Computed values

Li3PbSn2 (P4/mmm)
functional: r²SCAN
magnetic moment: 0.00 μB/formula unit

VPd3 (R-3m)
functional: GGA-PBEsol
remark: another spin order may be lower
magnetic moment: 1.20 μB/formula unit

BiSc4O4Br (Imma)
functional: r²SCAN
magnetic moment: 0.00 μB/formula unit

EuNi8Ge3 (C2/c)
functional: PBE+U
remark: another spin order may be lower
magnetic moment: 6.98 μB/formula unit

CaPdGa3 (Cmcm)
functional: r²SCAN
magnetic moment: 0.00 μB/formula unit

LaAc2MnO (P4/mmm)
functional: r²SCAN
remark: the magnetic order is undecided
magnetic moment: 3.92 μB/formula unit

BaPt3Ge2 (P6/mmm)
functional: r²SCAN
magnetic moment: 0.00 μB/formula unit

V6GaP (Pm-3)
functional: GGA-PBE
magnetic moment: 0.00 μB/formula unit

CaSnSe2 (R-3m)
functional: HSE
magnetic moment: 0.00 μB/formula unit

ZrTa4Ru5 (P4/mmm)
functional: r²SCAN
magnetic moment: 0.24 μB/formula unit

Fe2Ni (P-3m1)
functional: GGA-PBE
magnetic moment: 5.62 μB/formula unit

BN (F-43m)
functional: HSEsol
magnetic moment: 0.00 μB/formula unit

Mg3RuO5 (Pmn2_1)
functional: r²SCAN
magnetic moment: 0.00 μB/formula unit

La3Pr2Au4 (P6_3/mcm)
functional: r²SCAN
remark: 4f moments left out
magnetic moment: 0.00 μB/formula unit

Nb2Co5Ni (Cmmm)
functional: r²SCAN
remark: another spin order may be lower
magnetic moment: 4.95 μB/formula unit

MnMoBr5 (C222_1)
functional: r²SCAN+U+rVV10
magnetic moment: 0.00 μB/formula unit